Calculated properties

| Crystal | Symmetry | Functional | Result |
|---|---|---|---|
| orthorhombic BaEuZnTe3 | Cmcm | r2SCAN+rVV10 | magnitude of CQ(Eu) 20.6 MHz; highest NQR transition frequency for Eu 5.55 MHz; Vzz at the Zn nucleus -3.28 ×10²¹ V/m²; Zn-site field-gradient asymmetry parameter 0.58; magnitude of CQ(Zn) 9.67 MHz; highest NQR transition frequency for Zn 2.74 MHz |
| monoclinic KCuSnTe3 | P2_1/m | r2SCAN+rVV10 | magnitude of CQ(Cu) 11.7 MHz; highest NQR transition frequency for Cu 5.84 MHz; Vzz at the Sn nucleus -4.64 ×10²¹ V/m²; Sn-site field-gradient asymmetry parameter 0.07 |
| monoclinic MnCu6Ge2 | C2/m | r²SCAN | magnitude of CQ(Ge) 40.6 MHz; highest NQR transition frequency for Ge 6.76 MHz |
| BaMn2F6 | P-31m | r2SCAN+U | magnitude of CQ(Mn) 7.18 MHz; highest NQR transition frequency for Mn 2.15 MHz; Vzz at the F nucleus -3.39 ×10²¹ V/m²; F-site field-gradient asymmetry parameter 0.44 |